AsBePSi (space group Cc, #9), Al<sub>Si</sub> center, at the chemical potential limit most favorable to the defect; r2SCAN with HSE06 band edges; E<sub>f</sub>(q = 0, E<sub>F</sub> = E<sub>VBM</sub>) 1.05 eV; E<sub>f</sub>(q = -1, E<sub>F</sub> = E<sub>VBM</sub>) 1.10 eV
C6H8CdI2N4 (space group C2/c), (201) surface, ending in H over H (out of NH), C, C, half a plane of I, C, N (out of NH), H and N; r2SCAN+rVV10; surface energy σ 0.14 J m-2
TaPt2Se3Te3 (space group Cm), at 2 GPa; rVV10; near-Fermi-level density of states (DOS, window half-width ≈ 0.2 eV) 0.518 states/eV per atom
Ca3YSc3Te8 (space group R-3m); r2SCAN+rVV10; imaginary part of the interband dielectric function at 3 eV 4.9; imaginary part of the interband dielectric function at 5 eV 8.9
MgP<sub>2</sub>Pd<sub>5</sub> (space group Immm, #71); DFT (r2SCAN); ħω_p 4.24 eV; square root of the mean-square Fermi velocity 5.41 ×10⁵ m/s; bulk resistivity × electron mean free path 15.6 ×10⁻¹⁶ Ω m²; minimum unscreened plasma frequency 3.82 eV; maximum Drude plasma frequency 4.64 eV; ρλ product along the best axis 13.7 ×10⁻¹⁶ Ω m²
aluminum orthovanadate (space group P-1, #2); GW (G₀W₀@r2SCAN); calculated smallest valence-to-conduction band separation at the same k-point 5.64 eV; renormalisation factor Z at the valence-band maximum 0.75; QP renormalization factor Z<sub>CBM</sub> 0.74
CrMg<sub>14</sub>Sn (space group Amm2, #38); DFT (r2SCAN); N(E<sub>F</sub>) including spin-orbit coupling 0.39 per eV per atom
IrSiTi (space group Pnma, #62); the RPA on formation and cohesion (on r2SCAN's orbitals); RPA cohesive energy 6.41 eV/atom